DFT results

La2CsCl8 in Cmmm | r²SCAN+rVV10 | E above hull: 38 meV/atom | crystal binding energy relative to isolated atoms: 4.31 eV atom⁻¹ | total DOS at the Fermi energy: 0.04 per eV per atom | γ_band: 1.2 mJ/(mol K²) | ρ: 3.51 g cm⁻³
CuNi8 in I4/mmm | PBEsol+DMFT | Sommerfeld coefficient: 179.46 mJ/(mol K²)
Bi2NiCe in P4/nmm | r²SCAN+rVV10 | E above hull: 22 meV/atom | crystal binding energy relative to isolated atoms: 4.16 eV atom⁻¹ | total DOS at the Fermi energy: 0.68 per eV per atom | γ_band: 6.44 mJ/(mol K²) | ρ: 10.27 g cm⁻³ | ΔEf with SOC: -0.551 eV atom⁻¹
Mn2VSi in P4/mmm, biaxially strained by -1.5% in the (001) plane | PBEsol+DMFT | Sommerfeld coefficient: 13.236 mJ/(mol K²)